First-principles data

Cu₃LiSi₂O₆ (C2/m)
functional: hybrid DFT (HSE06)
net moment per formula unit: 0.00 μB

SmCo2P2 (I4/mmm)
functional: r2SCAN+SOC
net moment per formula unit: 7.04 μB

WC-type molybdenum phosphide
functional: DFT-PBE
net moment per formula unit: 0.00 μB

La₂SiI (R3̄m)
functional: DFT (r2SCAN)
net moment per formula unit: 0.00 μB

CrNiO₂ (P2₁/m)
functional: DFT (r2SCAN)
remark: the magnetic order is undecided
net moment per formula unit: 0.00 μB

Fe₄PaY (F4̄3m)
functional: DFT (r2SCAN)
net moment per formula unit: 6.50 μB

In₃AuBa₂ (Cm)
functional: DFT (r2SCAN)
net moment per formula unit: 0.32 μB

KTaO3 (Pm-3m)
functional: HSE06+D3
net moment per formula unit: 0.00 μB

VKSb (P4/nmm)
functional: DFT (r2SCAN)
remark: the magnetic order is undecided
net moment per formula unit: 3.0 μB

CaCu2Si (P63/mmc)
functional: DFT-PBEsol
net moment per formula unit: 0.00 μB

In₂Ni₂Co (P3m1)
functional: DFT-PBEsol
remark: another spin order may be lower
net moment per formula unit: 1.15 μB

MnTiF6 (R-3)
functional: DFT (r2SCAN)
remark: other calculations of this phase find no net moment
net moment per formula unit: 5.00 μB